Calculated properties

## B19 VPt
PET-OMAD-S (machine-learned potential) results
volume of the unit cell (Z = 2): 55.05 Å³
volume per atom: 13.76 Å³

## Heusler TiCu2In (Fm-3m)
PBEsol results
conventional cell volume (16 atoms): 234.4 Å³